Task: estimate the r²SCAN result for Ti3Ru4Sb (Im-3m).
Answer: conventional cell volume 237.4 Å³ and number of formula units Z 2

Q: What does CHGNet 0.3.0 (machine-learned potential) give for wurtzite ZnTe?
A: The conventional cell volume (Z = 2) is 118.5 Å³.

Task: estimate the r2SCAN+D3(BJ)-ATM result for AlB2-type ZrB<sub>2</sub>.
Answer: conventional cell volume 30.62 Å³ and number of formula units Z 1

Q: What does r²SCAN give for Dy<sub>2</sub>InTe (Cmcm, orthorhombic)?
A: The conventional cell volume is 453.3 Å³ and the number of atoms in the cell is 16.

Task: estimate the r2SCAN+U result for Rh<sub>2</sub>MoO<sub>6</sub> (P4<sub>2</sub>/mnm, tetragonal).
Answer: conventional cell volume 192.8 Å³, number of atoms in the cell 18 and volume per atom 10.71 Å³

Q: What does r²SCAN give for Ca<sub>4</sub>Bi<sub>2</sub>AsPO<sub>12</sub> (Cm, monoclinic)?
A: The conventional cell volume is 579.2 Å³ and the number of formula units Z is 2.

Q: What does r²SCAN give for NbTcB (P-62m, hexagonal)?
A: The conventional cell volume (Z = 3) is 111.9 Å³ and the volume per atom is 12.43 Å³.

Q: What does MACE-MPA-0 (machine-learned potential) give for CsMg<sub>3</sub>CdP<sub>3</sub> (Pmm2, orthorhombic)?
A: The conventional cell volume is 205.2 Å³ and the number of formula units Z is 1.

Task: estimate the r²SCAN result for Mn<sub>2</sub>CoPb<sub>3</sub> (Cmmm, orthorhombic).
Answer: conventional cell volume (12 atoms) 264.5 Å³ and volume per atom 22.04 Å³

Q: What does LDA give for SrAlB2O6 (R-3)?
A: The conventional cell volume (hexagonal axes, 30 atoms) is 310.6 Å³.

Task: estimate the PBEsol result for ScCuCo<sub>2</sub>C (P4/mmm, tetragonal).
Answer: conventional cell volume 55.88 Å³ and number of formula units Z 1

Task: estimate the rev-vdW-DF2 result for GeICl (P4mm, tetragonal).
Answer: conventional cell volume (3 atoms) 100.1 Å³

Task: estimate the r2SCAN+rVV10 result for C15H13NO5 (P1).
Answer: conventional cell volume 616.1 Å³ and number of atoms in the cell 68

Q: What does r²SCAN give for KAg2AsO4 (I-42m)?
A: The conventional cell volume (Z = 2) is 245.2 Å³.

Q: What does r2SCAN+rVV10 give for YBi<sub>2</sub>O<sub>4</sub>I (P4/mmm, tetragonal)?
A: The conventional cell volume (Z = 1) is 145.4 Å³.

Q: What does r²SCAN give for Ni<sub>3</sub>In (Pm-3m, cubic)?
A: The conventional cell volume is 50.60 Å³, the number of atoms in the cell is 4 and the volume per atom is 12.65 Å³.

Q: What does MACE-MPA-0 (machine-learned potential) give for Ti<sub>6</sub>Sc<sub>2</sub>O (P-3m1, trigonal)?
A: The conventional cell volume is 151.7 Å³, the number of atoms in the cell is 9 and the volume per atom is 16.86 Å³.

Task: estimate the PBEsol result for BaLaSn (I4/mmm, tetragonal).
Answer: conventional cell volume (Z = 4) 457.3 Å³

Task: estimate the PBEsol result for BaLiP (P6<sub>3</sub>/mmc, hexagonal).
Answer: conventional cell volume 148.1 Å³ and number of atoms in the cell 6

Q: What does r²SCAN give for ScMn<sub>2</sub>BC (Cmcm, orthorhombic)?
A: The conventional cell volume (Z = 4) is 217.6 Å³ and the volume per atom is 10.88 Å³.

Task: estimate the MACE-MPA-0+D3(BJ) (machine-learned potential) result for C<sub>6</sub>H<sub>6</sub>N<sub>2</sub>O<sub>2</sub>Te (P-1, triclinic).
Answer: conventional cell volume 410.7 Å³ and number of formula units Z 2

Q: What does PBEsol give for LaLi5F8 (I-4m2)?
A: The conventional cell volume (28 atoms) is 306.4 Å³.

Task: estimate the r²SCAN result for Ga<sub>5</sub>P<sub>4</sub>As (R-3m, rhombohedral).
Answer: conventional cell volume (hexagonal axes) 516.8 Å³, number of formula units Z 3 and volume per atom 17.23 Å³

Task: estimate the PBEsol result for Rb<sub>2</sub>ZrBr<sub>6</sub> (Fm-3m, cubic).
Answer: conventional cell volume 1195 Å³ and number of formula units Z 4

Task: estimate the PBEsol result for Au<sub>2</sub>ZnSnS<sub>3</sub>Se (P1, triclinic).
Answer: conventional cell volume (8 atoms) 178.9 Å³ and volume per atom 22.37 Å³

Task: estimate the PET-OMat-S (machine-learned potential) result for Cu<sub>2</sub>TiSe<sub>2</sub>Te (Imm2, orthorhombic).
Answer: conventional cell volume (Z = 2) 285.9 Å³ and volume per atom 23.83 Å³

Q: What does r2SCAN+rVV10 give for AgCuSe<sub>2</sub> (P2<sub>1</sub>/c, monoclinic)?
A: The conventional cell volume (Z = 4) is 319.7 Å³ and the volume per atom is 19.98 Å³.

Task: estimate the LDA result for Na2NbSbO6 (R3).
Answer: conventional cell volume (hexagonal axes, 30 atoms) 379.3 Å³ and volume per atom 12.64 Å³

Task: estimate the PET-MAD-S 1.6 (machine-learned potential) result for TaVN<sub>2</sub> (P-6m2, hexagonal).
Answer: conventional cell volume (4 atoms) 39.03 Å³

Q: What does HSE06+D3(BJ) give for Lu2PbI2 (R-3m)?
A: The conventional cell volume (hexagonal axes, Z = 3) is 485.5 Å³ and the volume per atom is 32.37 Å³.

Task: estimate the r²SCAN result for Y<sub>4</sub>Ni<sub>3</sub>Ge (Pmm2, orthorhombic).
Answer: conventional cell volume 167.4 Å³, number of atoms in the cell 8 and volume per atom 20.93 Å³

Q: What does rev-vdW-DF2 give for InGaAsSb (Pmm2)?
A: The conventional cell volume is 119.8 Å³ and the number of formula units Z is 1.